Q: What does r2SCAN meta-GGA give for Co6InGa3Al2 in Cm?
A: The unit cell volume (Z = 2) is 289.5 Å³.

Task: estimate the r2SCAN+rVV10 result for Cs2NbCl2F4 in C2/m.
Answer: unit cell volume (Z = 2) 419.8 Å³

Task: estimate the DFT (PBEsol) result for Hg in P6/mmm.
Answer: unit cell volume (3 atoms) 73.48 Å³ and volume per atom 24.49 Å³

Q: What does r2SCAN meta-GGA give for TiCu3 in Pm-3m?
A: The unit cell volume (4 atoms) is 52.35 Å³.

Task: estimate the r2SCAN meta-GGA result for RhV4S8 in P-1.
Answer: unit cell volume (Z = 1) 221.5 Å³

Task: estimate the HSE06 hybrid DFT result for Ga2Se3 in I-42d.
Answer: unit cell volume (40 atoms) 1000 Å³ and volume per atom 25.01 Å³

Q: What does MACE-MPA-0 (machine-learned potential) give for MoPd3Zn2 in P4/mmm?
A: The unit cell volume (6 atoms) is 87.83 Å³.

Task: estimate the HSE06 hybrid DFT result for PbMn2O6 in P-31m.
Answer: unit cell volume 94.77 Å³ and number of atoms in the cell 9

Task: estimate the DFT (PBE) result for K2AuGaCl6 in Fm-3m.
Answer: unit cell volume (Z = 4) 1065 Å³

Q: What does PET-MAD-S 1.6 (machine-learned potential) give for TaWN2 in Pmc21?
A: The unit cell volume (8 atoms) is 83.52 Å³.

Task: estimate the r2SCAN meta-GGA result for Ba4PtTi3O12 in P3m1.
Answer: unit cell volume 799.8 Å³, number of atoms in the cell 60 and volume per atom 13.33 Å³

Task: estimate the DFT-LDA result for WMo6CrN8 in Pm.
Answer: unit cell volume 151.6 Å³, number of formula units Z 1 and volume per atom 9.476 Å³

Q: What does PET-OMat-S (machine-learned potential) give for BaSr2Mn2O8 in R3m?
A: The unit cell volume (hexagonal axes) is 586.7 Å³ and the number of atoms in the cell is 39.

Q: What does r2SCAN meta-GGA give for AuCoO2 in R-3m?
A: The unit cell volume (hexagonal axes, Z = 3) is 131.8 Å³.

Q: What does HSE06 hybrid DFT give for Cu2CdCl4 in P-42m?
A: The unit cell volume (7 atoms) is 172.6 Å³.

Q: What does GFN1-xTB (tight binding) give for laitakarite (Bi4Se3) in R-3m?
A: The unit cell volume (hexagonal axes) is 576.6 Å³ and the number of formula units Z is 3.

Task: estimate the HSE06 hybrid DFT result for PbGeP2 in I-42d.
Answer: unit cell volume (Z = 4) 380.8 Å³ and volume per atom 23.80 Å³

Q: What does mBEEF give for WRh7 in Fm-3m?
A: The unit cell volume is 436.8 Å³ and the number of formula units Z is 4.

Task: estimate the DFT (PBEsol) result for HfTa3 in Cmmm.
Answer: unit cell volume 148.2 Å³ and number of atoms in the cell 8

Q: What does DFT (PBEsol) give for W6B3C in Amm2?
A: The unit cell volume is 226.2 Å³ and the number of atoms in the cell is 20.

Q: What does MACE-MPA-0 (machine-learned potential) give for Mo7CrN8 in Pmm2?
A: The unit cell volume is 156.0 Å³ and the number of formula units Z is 1.

Task: estimate the r2SCAN meta-GGA result for RuIrGeSi in P4mm.
Answer: unit cell volume 53.93 Å³ and number of formula units Z 1

Task: estimate the PET-OMat-S (machine-learned potential) result for AgAl3 in C2/m.
Answer: unit cell volume (Z = 4) 270.5 Å³

Q: What does r2SCAN meta-GGA give for B2O3 in Imm2?
A: The unit cell volume is 73.60 Å³ and the number of formula units Z is 2.

Task: estimate the DFT (PBEsol) result for gamma-FeSi2.
Answer: unit cell volume (12 atoms) 152.1 Å³

Task: estimate the r2SCAN meta-GGA result for Pt5Cu in Cmmm.
Answer: unit cell volume (Z = 2) 176.5 Å³ and volume per atom 14.71 Å³

Task: estimate the DFT (PBEsol) result for V11Fe in Immm.
Answer: unit cell volume 302.3 Å³, number of formula units Z 2 and volume per atom 12.60 Å³

Task: estimate the r2SCAN meta-GGA result for ScPt2Ag in P4/mmm.
Answer: unit cell volume 67.28 Å³ and number of formula units Z 1

Q: What does rev-vdW-DF2 give for ZrPtS4 in P-3m1?
A: The unit cell volume (Z = 1) is 122.5 Å³.

Task: estimate the DFT (PBEsol) result for NdCo2Ge2 in I4/mmm (remark: not the ground state).
Answer: unit cell volume 159.0 Å³, number of atoms in the cell 10 and volume per atom 15.90 Å³

Task: estimate the BEEF-vdW result for HgCd5S3Se3 in P3m1.
Answer: unit cell volume (12 atoms) 345.1 Å³ and volume per atom 28.75 Å³

Q: What does rev-vdW-DF2 give for WReSSe3 in Pmn21?
A: The unit cell volume (Z = 2) is 239.7 Å³.